[optPBE-vdW] PtRh3 (space group Cmmm, no. 65), lattice fixed to that of PtPd3: wavenumber of the lowest-lying optical phonon at the Brillouin zone centre (negative if imaginary) = 100.5 1/cm
[r2SCAN meta-GGA] Al3GaGd (space group I4mm, no. 107): wavenumber of the lowest-lying optical phonon at the Brillouin zone centre (negative if imaginary) = 96.67 1/cm
[r2SCAN meta-GGA] PuP4O12 (space group P-1): distance to the convex hull = 0.0 meV per atom, cohesive energy per atom = 5.53 eV per atom, density ρ = 4.19 g/cm³, ΔH_f (incl. SOC) = -2.545 eV per atom
[DD-r²SCANH] BeS2Zn (space group I-42d, no. 122): theoretical largest energy gap near the Fermi level = 4.618 eV, theoretical gap between the highest occupied and lowest unoccupied levels = 4.618 eV
[MACE-MPA-0 (machine-learned potential)] Au4BaCa2In4Sr (space group C2/m, no. 12): bulk modulus B_0 = 39 GPa
[r²SCAN+rVV10] R-3 BaSnF6(01-12) on Pnma P2O5(100): work of separation (WoS) = 0.418 J m-2, minimum atom–atom distance between film and substrate = 2.63 Å, interface dipole potential = -0.0777 eV
[r2SCAN meta-GGA] MnPt12Ti3 (space group Im-3m, no. 229): E_form = -0.86 eV per atom
[PET-MAD-S 1.6 (machine-learned potential)] AgCuSe4SiZn (space group I-4, no. 82), (100)-plane biaxial strain: -1%: wavenumber of the lowest-lying optical phonon at the Brillouin zone centre (negative if imaginary) = 44.42 1/cm